DyAgSn in P63mc
functional: r2SCAN
conventional cell volume (Z = 2): 141.5 Å³

NbAlN2 in P3m1
functional: r2SCAN
unit-cell volume: 47.88 Å³
number of formula units Z: 1

ZnAl4 in I4/m
functional: revTPSS
unit cell volume: 157.8 Å³
number of formula units Z: 2

Ti2Pd7 in C2/m
functional: EAM (force field)
unit-cell volume (Z = 2): 288.1 Å³
volume per atom: 16.00 Å³

CaLa2SnO6 in R3
functional: r2SCAN
conventional cell volume (hexagonal axes, 30 atoms): 436.0 Å³

Li5Zn2P3 in Imm2
functional: LAK
volume of the conventional unit cell (Z = 2): 297.6 Å³

Si2CO6 in P21/c
functional: r2SCAN+rVV10
volume of the conventional unit cell: 491.0 Å³
number of formula units Z: 4

TiV2SSe5 in P3m1
functional: rev-vdW-DF2
conventional cell volume: 178.3 Å³
number of formula units Z: 1

BiSbS2Te in P2/m
functional: optB86b-vdW
unit cell volume: 278.6 Å³
number of atoms in the cell: 10

LaMoN2 in R-3m
functional: MACE-MPA-0 (machine-learned potential)
cell volume (hexagonal axes, 12 atoms): 159.4 Å³

C16H11BrO in P21/c
functional: rVV10
cell volume V (Z = 4): 1190 Å³

In2Al5As6Sb in R3m
functional: r2SCAN
conventional cell volume (hexagonal axes, 42 atoms): 1060 Å³
volume per atom: 25.23 Å³

Sm2Co9Ga8 in R-3m
functional: r2SCAN
cell volume V (hexagonal axes, 57 atoms): 814.0 Å³
volume per atom: 14.28 Å³

Zn6S3SeTe2 in P3m1
functional: MACE-MPA-0+D3(BJ) (machine-learned potential)
unit cell volume: 274.1 Å³
number of formula units Z: 1

Fe5O(OH)3F6 in P1
functional: r2SCAN+U
conventional cell volume (18 atoms): 189.9 Å³

AgMgGaSe3 in Cm
functional: r2SCAN
unit cell volume (Z = 2): 305.0 Å³